Computed values

Compound & Space group & Method & Result \\
\hline
orthorhombic aluminium niobate & Pbcn & r2SCAN & shear modulus 120 GPa; Young's modulus 310 GPa; Poisson ratio 0.29; density 5.07 g/cm³; hydrostatic bulk modulus 249 GPa; universal anisotropy index 0.52 \\
tetragonal Ni-Pd-Zn-Al compound NiPdZnAl & P4mm & r2SCAN & shear modulus 51.5 GPa; Young's modulus 140 GPa; Poisson ratio 0.36; density 8.31 g/cm³; hydrostatic bulk modulus 167 GPa; universal anisotropy index 4.7 \\
Mn3Ge2 & R-3m & r2SCAN & shear modulus 70 GPa; Young's modulus 159 GPa \\
Y2ScIn2 & P4/mbm & r2SCAN & shear modulus 45.2 GPa; Young's modulus 110 GPa; Poisson ratio 0.21; density 5.48 g/cm³; hydrostatic bulk modulus 63.4 GPa; universal anisotropy index 0.49 \\
orthorhombic lithium bismuthate & Pccn & r2SCAN & shear modulus 56.7 GPa; Young's modulus 143 GPa; Poisson ratio 0.26; density 7.46 g/cm³; hydrostatic bulk modulus 96.8 GPa; universal anisotropy index 0.63 \\
orthorhombic Mn-Co-Al compound Mn$_{2}$Co$_{3}$Al & Cmmm & r2SCAN & shear modulus 124 GPa; Young's modulus 308 GPa; Poisson ratio 0.24; density 7.62 g/cm³; hydrostatic bulk modulus 196 GPa; universal anisotropy index 0.69 \\
Nb3V & Fm-3m & r2SCAN & shear modulus 40.2 GPa; Young's modulus 111 GPa; Poisson ratio 0.38; density 7.95 g/cm³; hydrostatic bulk modulus 157 GPa; universal anisotropy index 1.0 \\
tetragonal Ga$_{2}$IrRhNi$_{2}$Ti$_{2}$ & P$\bar{4}$m2 & r2SCAN & shear modulus 59.8 GPa; Young's modulus 163 GPa; Poisson ratio 0.37; density 9.97 g/cm³; hydrostatic bulk modulus 203 GPa; universal anisotropy index 3.7 \\